Simulation summary

We ran r²SCAN on Al7NiRh2Ru4 in C2/m, #12 (pressure: 9 GPa) and found that its longest distance from Ru to its first shell of neighbours is 2.954 Å and its change in volume is -3.802 %.